Simulation summary

cubic GeTe (Fm-3m) by r²SCAN -> volume of the unit cell 211.5 Å³, number of atoms in the cell 8, volume per atom 26.44 Å³
ScCrTeO6 (P-31c, trigonal) by r2SCAN+U -> volume of the unit cell (18 atoms) 201.4 Å³
Fe2RhAu5Al4 (I4/mmm, tetragonal) by PBEsol -> volume of the unit cell 356.8 Å³, number of formula units Z 2
Mn3Fe4Co (P4/nmm, tetragonal) by r²SCAN -> volume of the unit cell 200.8 Å³, number of formula units Z 2
RbHgScF6 (Pmmm, orthorhombic) by r2SCAN+rVV10 -> volume of the unit cell (Z = 1) 172.1 Å³, volume per atom 19.12 Å³
Ba2SeF2 (I4/mmm, tetragonal) by LDA -> volume of the unit cell (10 atoms) 229.8 Å³
InOBr (Pmmn) by PBE+D2 -> volume of the unit cell 127.5 Å³, number of formula units Z 2
Mg2GaSbN4 (I-42m, tetragonal) by r²SCAN -> volume of the unit cell (16 atoms) 205.0 Å³